1. CuAgAuZn2 (space group Cmcm): r²SCAN unscreened plasma energy of free electrons 7.65 eV, least unscreened plasma energy over polarisations 6.91 eV, plasmonic quality −ε1/ε2 at 633 nm 2.1, sunlight absorbed by an opaque piece 19 %, daylight through a 10 nm film 37 %, width of hyperbolic range 0.00 eV
2. K3La2PrO6 (space group C2/m, monoclinic): r²SCAN (remark: 4f levels left out) energy above hull 0.0 meV/atom, density 4.74 g/cm³
3. Mg2ZnS3 (space group Cc): HSE calculated band gap 4.2 eV
4. a-In0.66Sn0.34O1.67: r2SCAN with HSE06's shift (remark: a learned potential made the glass) refractive index at 633 nm 2.111
5. PtPd3Au2 (space group P4/mmm, tetragonal): MACE-MPA-0 (machine-learned potential) elastic constant C44 68.84 GPa, Poisson's ratio (Hill average) 0.368, longitudinal speed of sound in a polycrystal 3.767 km/s, transverse speed of sound in a polycrystal 1.722 km/s, elastic Debye temperature 227.9 K
6. C2H8ONI (space group P-1, triclinic): r2SCAN+rVV10 (remark: without LO-TO splitting) highest zone-center phonon 3482 cm-1
7. TlBr4 (space group C2/m, monoclinic): r2SCAN+rVV10 energy above hull 53 meV/atom, cohesive energy 2.06 eV/atom, density 4.61 g/cm³, formation energy with spin-orbit coupling -0.394 eV/atom
8. TlBS3 (space group Cc): HSE calculated band gap 2.5 eV
9. Mg3Zr9C2N10 (space group P-3m1, trigonal): r2SCAN, for the best-conducting or the mean polarisation (remark: above a zero of ε1 at 2.02 eV that is too damped to count) energy of the lowest plasmon for the best-conducting or the mean polarisation 14.41 eV
10. PtS2 (space group R-3m), holes: r2SCAN+SOC (remark: The undoped crystal's own electrons and holes change the coefficient by 10 μV/K or more up to 10¹⁸ per cm³ at 900 K, and the second set's often at heavier doping and lower temperature too. Those values hang on the gap, and on giving electrons and holes the same relaxation time. r2SCAN usually makes a gap too narrow. HSE06 gives these bands a gap of 2.11 eV) Seebeck coefficient at 600 K (doping 1e+18 per cm³) 821 μV/K, Seebeck coefficient at 600 K (doping 1e+19 per cm³) 623 μV/K, Seebeck coefficient at 600 K (doping 1e+20 per cm³) 424 μV/K, Seebeck coefficient at 600 K (doping 1e+21 per cm³) 224 μV/K
11. Ga2S3 (010) on top of CuInO2 (11-20): r2SCAN+rVV10 shortest distance across 1.90 Å
12. Y5Zn4Al (space group P4/mmm, tetragonal): r²SCAN unscreened plasma energy of free electrons 3.62 eV, least unscreened plasma energy over polarisations 3.09 eV, lowest plasmon 12.86 eV, sunlight absorbed by an opaque piece 47 %, daylight through a 10 nm film 24 %, width of hyperbolic range 0.00 eV